* KCl(100)/BaZnOS(010) interface: r2SCAN+rVV10 ideal work of separation 0.268 J/m^2, shortest distance across the interface 3.05 Å, interface dipole (ID) -1.43 eV
* MgB2(10-11)/MoP(10-11) interface: r2SCAN+rVV10 ideal work of separation 2.91 J/m^2, shortest distance across the interface 2.14 Å, contact potential difference -0.78 eV
* ZrS3(001)/TiO2(110) (P4_2/mnm) interface: r2SCAN+rVV10 ideal work of separation 0.258 J/m^2, shortest distance across the interface 2.90 Å, interface dipole (ID) 0.0438 eV
* CuAlSe2(110)/AlGaAs2(100) [zincblende (110)] interface: r2SCAN+rVV10 work of separation W_sep 1.53 J/m^2, minimum film–substrate interatomic distance 2.34 Å, interfacial dipole step Δ_dip 0.09 eV
* ZnRh2O4(100)/monoclinic Ga2O3(100) interface: r2SCAN+rVV10 ideal work of separation 1.38 J/m^2, shortest distance across the interface 1.95 Å, interface dipole (ID) -0.235 eV
* FeCo(110)/orthorhombic SrZrO3(001) interface: r2SCAN+rVV10 (remark: this method failed a lab check: work of separation) ideal work of separation 1.55 J/m^2
* InGaN2(100) [wurtzite (11-20)]/LaYO3(110) interface: r2SCAN+rVV10 ideal work of separation 1.97 J/m^2, shortest distance across the interface 1.88 Å, interface dipole (ID) 2.91 eV
* Nb5B6(010)/Mo(100) interface: r2SCAN+rVV10 ideal work of separation 7.45 J/m^2, shortest distance across the interface 2.55 Å, contact potential difference 0.362 eV
* YPtSb(110)/CdTe(110) interface: r2SCAN+rVV10 ideal work of separation 1.34 J/m^2, shortest distance across the interface 2.80 Å, interface dipole (ID) -0.214 eV
* CoAl(110)/TiSi2(111) (C54 structure) stack: r2SCAN+rVV10 ideal work of separation 3.29 J/m^2, work of adhesion (capped at twice the metal surface energy) 3.29 J/m^2, contact angle θ 77 °, interfacial separation 1.61 Å
* R-3m LaSb5O12(10-14) on F-43m CdS(110): r2SCAN+rVV10 ideal work of separation 0.798 J/m^2, shortest distance across the interface 1.66 Å, interface dipole (ID) -0.572 eV
* Na3AgO2(001)/BaSrTi2O6(110) [perovskite (100)] interface: r2SCAN+rVV10 ideal work of separation 1.93 J/m^2, shortest distance across the interface 2.01 Å, interface dipole (ID) -4.28 eV
* Si3Ge(112) [diamond structure (110)]/cubic La2O3(110) interface: r2SCAN+rVV10 ideal work of separation 1.94 J/m^2, shortest distance across the interface 1.69 Å, interface dipole (ID) 3.53 eV
* TlBiTe2(10-14)/SnF4(001) interface: r2SCAN+rVV10 ideal work of separation 0.32 J/m^2, shortest distance across the interface 2.97 Å, interface dipole (ID) -2.25 eV
* R-3m KLaTe2(0001) on R-3m Sr3V2O8(0001): r2SCAN+rVV10 ideal work of separation 0.72 J/m^2, shortest distance across the interface 2.50 Å, interface dipole (ID) -0.48 eV
* Cr2AlC(0001)/AlN(11-20) interface: r2SCAN+rVV10 (remark: this method failed a lab check: work of separation) ideal work of separation 2.93 J/m^2
* Cmcm VB(010) on P212121 GeF2(011): r2SCAN+rVV10 (remark: this method failed a lab check: work of separation) ideal work of separation 2.27 J/m^2
* AlF3(10-14)/Li3NbO4(110) interface: r2SCAN+rVV10 ideal work of separation 1.28 J/m^2, shortest distance across the interface 1.74 Å, interface dipole (ID) 3.28 eV
* Ni3C(01-12)/tetragonal GeO2(100) interface: r2SCAN+rVV10 (remark: this method failed a lab check: work of separation) ideal work of separation 1.61 J/m^2
* RbTbSe2(0001)/cubic HfO2(111) interface: r2SCAN+rVV10 ideal work of separation 0.205 J/m^2, shortest distance across the interface 2.96 Å, interface dipole (ID) -1.25 eV
* Sn(110)/CrSb(10-10) interface: r2SCAN+rVV10 ideal work of separation 1.46 J/m^2, shortest distance across the interface 2.76 Å, contact potential difference -0.444 eV
* Ag(111)/Ta3N5(001) interface: r2SCAN+rVV10 (remark: this method failed a lab check: work of separation) ideal work of separation 1.32 J/m^2
* TiSb2(112)/GeSe(100) interface: r2SCAN+rVV10 (remark: this method failed a lab check: work of separation) ideal work of separation 0.60 J/m^2
* VP(10-10)/AgYTe2(001) interface: r2SCAN+rVV10 (remark: this method failed a lab check: work of separation) ideal work of separation 0.88 J/m^2